First-principles data

At the DFT (r2SCAN) level, Ga on As's site next to Sn on Ga's site in zinc-blende GaAs (F-43m) (remark: Ga_As–Sn_Ga(+1) can rearrange into a lower defect; Ga_As–Sn_Ga(0) can rearrange into a lower defect) shows an ε(+/0) − Ev of 0.00 eV.
At the DFT (r2SCAN) level, Ca2Ir4Ge3Si (No. 115) shows a Si 3p PDOS per atom integrated over occupied states of 2.8 and a mean energy of the filled silicon 3p states measured from the Fermi level of -4.19 eV.
At the DFT (r2SCAN) level, NbPd6Au5 (No. 65) shows a density of states at the Fermi level with spin-orbit coupling of 0.32 per eV per atom.
At the r2SCAN + spin-orbit coupling level, n-type conduction in Ba2MgMoO6 (No. 225) shows a S (300 K, doping 1e+18 cm⁻³) of -626 μV K⁻¹, a S (300 K, doping 1e+19 cm⁻³) of -428 μV K⁻¹, a S (300 K, doping 1e+20 cm⁻³) of -236 μV K⁻¹ and a S (300 K, doping 1e+21 cm⁻³) of -84 μV K⁻¹.
At the DFT (r2SCAN) level, Fe2Ni8Pd (C2/m) shows a stiffness matrix element C44 of 131 GPa, a stiffness matrix element C55 of 66.8 GPa, a stiffness matrix element C66 of 130 GPa, a stiffness matrix element C15 of -17.5 GPa, a stiffness matrix element C25 of 3.5 GPa and a stiffness matrix element C35 of 22.9 GPa.
At the DFT (r2SCAN) level, Bi25O38 (P1) shows a depth of the other spin channel's band edge below the valence band maximum of 0.56 eV and a spin splitting between the conduction band edges of 1.34 eV.
At the G0W0+BSE level, PF3 (No. 40) (under an applied pressure of 2 GPa) shows a binding energy Eb of the lowest-energy direct exciton of 2.419 eV, an energy of the first bright exciton of 7.666 eV and an index of refraction at 589 nm (excitons included) of 1.469.
According to DFT (r2SCAN), the (103) surface of HoFeCo (Imma) has an E_surf of 1.72 J/m².
At the r2SCAN+rVV10 level, non-crystalline Si0.59Ca0.41O1.59 (remark: a learned potential made the glass) shows a gravimetric density of 2.713 g/cc, a Young's modulus of 71.015 GPa, an average cation coordination number of 4.868, a bond length averaged over all bonds of 2.015 Å and an energy of formation ΔEf of -3.159 eV/atom.
According to hybrid DFT (HSE06), ordered In0.25Al0.75P (No. 215) has a theoretical min. direct gap of 2.40 eV and a theoretical energy gap including spin-orbit interaction of 2.35 eV.
According to vdW-DF3-opt2, ZrRhAl5 (No. 123) has a DOS within ~0.2 eV of EF of 0.330 states/eV per atom.
At the DFT (r2SCAN) level, Sr2AuGa2 (No. 12) shows a stiffness matrix element C11 of 53.7 GPa, a stiffness matrix element C12 of 39.1 GPa, a stiffness matrix element C13 of 23.1 GPa, a stiffness matrix element C22 of 65.7 GPa, a stiffness matrix element C23 of 31.7 GPa and a stiffness matrix element C33 of 66.6 GPa.